compound  symmetry  functional  Sommerfeld coefficient [mJ/(mol K²)]  experiment
trigonal Al₂YSi₂  P3̄m1  PBEsol with the coupling to phonons  4.73  Sommerfeld coefficient = 5.9 mJ/(mol K²) (CaAl2Si2 type, polycrystal, sample contains up to 5% Al impurity, relaxation calorimetry)